Calculated properties

Ti3Ir2NiAl3 (P-62m) by r2SCAN+SOC => average DOS within approximately ±0.2 eV of the Fermi level 0.255 states/eV per atom